Calculated properties

## β-K₂Hg₃Ge₂S₈, holes
HSE06 with spin–orbit coupling results
peak thermoelectric power factor per relaxation time at 300 K: 3.4 ×10¹⁰ W/(m K² s)
peak thermoelectric power factor per relaxation time at 600 K: 8.4 ×10¹⁰ W/(m K² s)
peak thermoelectric power factor per relaxation time at 900 K: 13 ×10¹⁰ W/(m K² s)

## β-tin monosulfide, electrons
r2SCAN with spin–orbit coupling results
remark: The undoped crystal's own electrons and holes change the coefficient by 10 μV/K or more up to 10¹⁸ per cm³ at 600 K and up to 10¹⁹ at 900 K, and the second set's often at heavier doping and lower temperature too. Those values, of which some even have their sign reversed, hang on the gap, and on giving electrons and holes the same relaxation time. r2SCAN usually makes a gap too narrow. HSE06 gives these bands a gap of 0.55 eV
peak thermoelectric power factor per relaxation time at 300 K: 9.9 ×10¹⁰ W/(m K² s)
peak thermoelectric power factor per relaxation time at 600 K: 35 ×10¹⁰ W/(m K² s)
peak thermoelectric power factor per relaxation time at 900 K: 73 ×10¹⁰ W/(m K² s)

## AuAlTe2 [Ibam], electrons
r2SCAN with spin–orbit coupling results
peak thermoelectric power factor per relaxation time at 300 K: 2.0 ×10¹⁰ W/(m K² s)
peak thermoelectric power factor per relaxation time at 600 K: 5.4 ×10¹⁰ W/(m K² s)
peak thermoelectric power factor per relaxation time at 900 K: 15 ×10¹⁰ W/(m K² s)

## Ca₂YBiO₆ [R3], electrons
HSE06 with spin–orbit coupling results
peak thermoelectric power factor per relaxation time at 300 K: 9.9 ×10¹⁰ W/(m K² s)
peak thermoelectric power factor per relaxation time at 600 K: 26 ×10¹⁰ W/(m K² s)
peak thermoelectric power factor per relaxation time at 900 K: 35 ×10¹⁰ W/(m K² s)

## Sr₃AlO₄F [I4/mcm], holes
HSE06 with spin–orbit coupling results
peak thermoelectric power factor per relaxation time at 300 K: 18 ×10¹⁰ W/(m K² s)
peak thermoelectric power factor per relaxation time at 600 K: 33 ×10¹⁰ W/(m K² s)
peak thermoelectric power factor per relaxation time at 900 K: 38 ×10¹⁰ W/(m K² s)

## PtAsP [P2₁3], holes
HSE06 with spin–orbit coupling results
peak thermoelectric power factor per relaxation time at 300 K: 25 ×10¹⁰ W/(m K² s)
peak thermoelectric power factor per relaxation time at 600 K: 70 ×10¹⁰ W/(m K² s)
peak thermoelectric power factor per relaxation time at 900 K: 110 ×10¹⁰ W/(m K² s)

## indium phosphide, electrons
HSE06 with spin–orbit coupling results
peak thermoelectric power factor per relaxation time at 300 K: 1.2 ×10¹⁰ W/(m K² s)
peak thermoelectric power factor per relaxation time at 600 K: 3.2 ×10¹⁰ W/(m K² s)
peak thermoelectric power factor per relaxation time at 900 K: 6.6 ×10¹⁰ W/(m K² s)

## olivine-type calcium orthogermanate, holes
HSE06 with spin–orbit coupling results
peak thermoelectric power factor per relaxation time at 300 K: 9.3 ×10¹⁰ W/(m K² s)
peak thermoelectric power factor per relaxation time at 600 K: 13 ×10¹⁰ W/(m K² s)
peak thermoelectric power factor per relaxation time at 900 K: 14 ×10¹⁰ W/(m K² s)

## Be4Te3Se [P-4m2], electrons
r2SCAN with spin–orbit coupling results
peak relaxation-time-normalized power factor at 300 K with S at least 100 μV K⁻¹ in absolute value: 6.1 ×10¹⁰ W/(m K² s)
peak relaxation-time-normalized power factor at 900 K with S at least 100 μV K⁻¹ in absolute value: 43 ×10¹⁰ W/(m K² s)

## CaMgO2 [Pnma], electrons
r2SCAN with spin–orbit coupling results
peak relaxation-time-normalized power factor at 300 K with S at least 100 μV K⁻¹ in absolute value: 2.8 ×10¹⁰ W/(m K² s)
peak relaxation-time-normalized power factor at 600 K with S at least 100 μV K⁻¹ in absolute value: 11 ×10¹⁰ W/(m K² s)

## tristrontium aluminate [I4/mmm], electrons
r2SCAN with spin–orbit coupling results
peak relaxation-time-normalized power factor at 300 K with S at least 100 μV K⁻¹ in absolute value: 6.9 ×10¹⁰ W/(m K² s)

## barium magnesium disilicate [P4̄2₁m], holes
HSE06 with spin–orbit coupling results
remark: The holes are so heavy that they may hop rather than move in bands, which the calculation assumes
peak thermoelectric power factor per relaxation time at 300 K: 9.1 ×10¹⁰ W/(m K² s)
peak thermoelectric power factor per relaxation time at 600 K: 10 ×10¹⁰ W/(m K² s)

## molybdenum dibromide dioxide [Cc], holes
r2SCAN with spin–orbit coupling results
remark: The undoped crystal's own electrons and holes change the coefficient by 10 μV/K or more up to 10¹⁸ per cm³ at 900 K, and the second set's often at heavier doping and lower temperature too. Those values hang on the gap, and on giving electrons and holes the same relaxation time. r2SCAN usually makes a gap too narrow. HSE06 gives these bands a gap of 1.98 eV
peak relaxation-time-normalized power factor at 300 K with S at least 100 μV K⁻¹ in absolute value: 12 ×10¹⁰ W/(m K² s)

## NaSrP [P6̄2m], electrons
HSE06 with spin–orbit coupling results
peak relaxation-time-normalized power factor at 300 K with S at least 100 μV K⁻¹ in absolute value: 2.4 ×10¹⁰ W/(m K² s)
peak relaxation-time-normalized power factor at 600 K with S at least 100 μV K⁻¹ in absolute value: 13 ×10¹⁰ W/(m K² s)

## ordered Sr₀.₅Ca₀.₅MoO₄ [I4̄m2], electrons
r2SCAN with spin–orbit coupling results
peak thermoelectric power factor per relaxation time at 300 K: 4.4 ×10¹⁰ W/(m K² s)
peak thermoelectric power factor per relaxation time at 600 K: 11 ×10¹⁰ W/(m K² s)
peak thermoelectric power factor per relaxation time at 900 K: 18 ×10¹⁰ W/(m K² s)

## wurtzite-derived beta-copper gallium oxide, electrons
HSE06 with spin–orbit coupling results
peak thermoelectric power factor per relaxation time at 300 K: 3.0 ×10¹⁰ W/(m K² s)
peak thermoelectric power factor per relaxation time at 600 K: 8.5 ×10¹⁰ W/(m K² s)
peak thermoelectric power factor per relaxation time at 900 K: 15 ×10¹⁰ W/(m K² s)

## alarsite (aluminum arsenate), holes
HSE06 with spin–orbit coupling results
remark: The holes are so heavy that they may hop rather than move in bands, which the calculation assumes
peak thermoelectric power factor per relaxation time at 300 K: 11 ×10¹⁰ W/(m K² s)
peak thermoelectric power factor per relaxation time at 600 K: 13 ×10¹⁰ W/(m K² s)

## RbBa₄Sb₃O [I4/mcm], holes
r2SCAN with spin–orbit coupling results
remark: The undoped crystal's own electrons and holes change the coefficient by 10 μV/K or more up to 10¹⁸ per cm³ at 900 K, and the second set's often at heavier doping and lower temperature too. Those values hang on the gap, and on giving electrons and holes the same relaxation time. r2SCAN usually makes a gap too narrow. HSE06 gives these bands a gap of 1.51 eV
peak thermoelectric power factor per relaxation time at 300 K: 8.7 ×10¹⁰ W/(m K² s)
peak thermoelectric power factor per relaxation time at 600 K: 16 ×10¹⁰ W/(m K² s)
peak thermoelectric power factor per relaxation time at 900 K: 17 ×10¹⁰ W/(m K² s)

## Y₃TaO₇ [P1̄], holes
r2SCAN with spin–orbit coupling results
peak thermoelectric power factor per relaxation time at 300 K: 9.4 ×10¹⁰ W/(m K² s)
peak thermoelectric power factor per relaxation time at 600 K: 13 ×10¹⁰ W/(m K² s)
peak thermoelectric power factor per relaxation time at 900 K: 15 ×10¹⁰ W/(m K² s)

## PtAu2F6 [P21/c], holes
HSE06 with spin–orbit coupling results
peak thermoelectric power factor per relaxation time at 300 K: 24 ×10¹⁰ W/(m K² s)
peak thermoelectric power factor per relaxation time at 600 K: 48 ×10¹⁰ W/(m K² s)
peak thermoelectric power factor per relaxation time at 900 K: 62 ×10¹⁰ W/(m K² s)

## Ge(SeO₃)₂ [P2₁/c], electrons
r2SCAN with spin–orbit coupling results
peak thermoelectric power factor per relaxation time at 300 K: 4.5 ×10¹⁰ W/(m K² s)
peak thermoelectric power factor per relaxation time at 600 K: 12 ×10¹⁰ W/(m K² s)
peak thermoelectric power factor per relaxation time at 900 K: 22 ×10¹⁰ W/(m K² s)

## LaMg₃Bi₃ [R3̄], electrons
r2SCAN with spin–orbit coupling results
remark: The undoped crystal's own electrons and holes change the coefficient by 10 μV/K or more up to 10¹⁹ per cm³ at 600 K and up to 10¹⁹ at 900 K, and the second set's often at heavier doping and lower temperature too. Those values, of which some even have their sign reversed, hang on the gap, and on giving electrons and holes the same relaxation time. r2SCAN usually makes a gap too narrow. HSE06 gives these bands a gap of 0.48 eV
peak thermoelectric power factor per relaxation time at 300 K: 27 ×10¹⁰ W/(m K² s)
peak thermoelectric power factor per relaxation time at 600 K: 41 ×10¹⁰ W/(m K² s)
peak thermoelectric power factor per relaxation time at 900 K: 52 ×10¹⁰ W/(m K² s)

## HgIn₄P₄S [R3m], holes
HSE06 with spin–orbit coupling results
peak relaxation-time-normalized power factor at 300 K with S at least 100 μV K⁻¹ in absolute value: 4.9 ×10¹⁰ W/(m K² s)
peak relaxation-time-normalized power factor at 600 K with S at least 100 μV K⁻¹ in absolute value: 21 ×10¹⁰ W/(m K² s)

## IrBiAs [P2₁/c], electrons
HSE06 with spin–orbit coupling results
peak relaxation-time-normalized power factor at 300 K with S at least 100 μV K⁻¹ in absolute value: 4.6 ×10¹⁰ W/(m K² s)
peak relaxation-time-normalized power factor at 600 K with S at least 100 μV K⁻¹ in absolute value: 17 ×10¹⁰ W/(m K² s)

## La2MgZnS5 [Cmc21], electrons
HSE06 with spin–orbit coupling results
peak thermoelectric power factor per relaxation time at 300 K: 3.7 ×10¹⁰ W/(m K² s)
peak thermoelectric power factor per relaxation time at 600 K: 10 ×10¹⁰ W/(m K² s)
peak thermoelectric power factor per relaxation time at 900 K: 17 ×10¹⁰ W/(m K² s)

## Ge2TeSe [R3m], holes
r2SCAN with spin–orbit coupling results
remark: The undoped crystal's own electrons and holes change the coefficient by 10 μV/K or more up to 10¹⁸ per cm³ at 300 K, up to 10¹⁹ at 600 K and up to 10²⁰ at 900 K, and the second set's often at heavier doping and lower temperature too. Those values, of which some even have their sign reversed, hang on the gap, and on giving electrons and holes the same relaxation time. r2SCAN usually makes a gap too narrow. HSE06 gives these bands a gap of 0.30 eV
peak thermoelectric power factor per relaxation time at 300 K: 5.8 ×10¹⁰ W/(m K² s)
peak thermoelectric power factor per relaxation time at 600 K: 14 ×10¹⁰ W/(m K² s)
peak thermoelectric power factor per relaxation time at 900 K: 25 ×10¹⁰ W/(m K² s)

## Li4GeO4 [Cmcm], holes
r2SCAN with spin–orbit coupling results
peak thermoelectric power factor per relaxation time at 300 K: 21 ×10¹⁰ W/(m K² s)
peak thermoelectric power factor per relaxation time at 600 K: 34 ×10¹⁰ W/(m K² s)
peak thermoelectric power factor per relaxation time at 900 K: 37 ×10¹⁰ W/(m K² s)

## Na₂PdF₄ [P2₁/c], holes
HSE06 with spin–orbit coupling results
peak thermoelectric power factor per relaxation time at 300 K: 21 ×10¹⁰ W/(m K² s)
peak thermoelectric power factor per relaxation time at 600 K: 31 ×10¹⁰ W/(m K² s)
peak thermoelectric power factor per relaxation time at 900 K: 36 ×10¹⁰ W/(m K² s)

## Al2SiSe [I-42d], electrons
HSE06 with spin–orbit coupling results
peak thermoelectric power factor per relaxation time at 300 K: 6.6 ×10¹⁰ W/(m K² s)
peak thermoelectric power factor per relaxation time at 600 K: 21 ×10¹⁰ W/(m K² s)
peak thermoelectric power factor per relaxation time at 900 K: 39 ×10¹⁰ W/(m K² s)

## Sr2AgBi [Fm-3m], electrons
r2SCAN with spin–orbit coupling results
remark: The undoped crystal's own electrons and holes change the coefficient by 10 μV/K or more up to 10¹⁹ per cm³ at 300 K, up to 10²⁰ at 600 K and up to 10²⁰ at 900 K, and the second set's often at heavier doping and lower temperature too. Those values hang on the gap, and on giving electrons and holes the same relaxation time. r2SCAN usually makes a gap too narrow. HSE06 gives these bands a gap of 0.04 eV
peak thermoelectric power factor per relaxation time at 300 K: 36 ×10¹⁰ W/(m K² s)
peak thermoelectric power factor per relaxation time at 600 K: 110 ×10¹⁰ W/(m K² s)
peak thermoelectric power factor per relaxation time at 900 K: 170 ×10¹⁰ W/(m K² s)

## BaHgS₂ [Pmc2₁], holes
r2SCAN with spin–orbit coupling results
peak thermoelectric power factor per relaxation time at 300 K: 7.2 ×10¹⁰ W/(m K² s)
peak thermoelectric power factor per relaxation time at 600 K: 14 ×10¹⁰ W/(m K² s)
peak thermoelectric power factor per relaxation time at 900 K: 21 ×10¹⁰ W/(m K² s)

## HfTiS4 [C2/m], holes
HSE06 with spin–orbit coupling results
peak thermoelectric power factor per relaxation time at 300 K: 15 ×10¹⁰ W/(m K² s)
peak thermoelectric power factor per relaxation time at 600 K: 39 ×10¹⁰ W/(m K² s)
peak thermoelectric power factor per relaxation time at 900 K: 69 ×10¹⁰ W/(m K² s)